First-principles data

In3GaTe2Se2 (P3m1), Sb-on-Se substitution (SbSe) (next to 3 Ga), 1 in 8 / PBE+D3(BJ) / substitution energy E_sub: 1.14 eV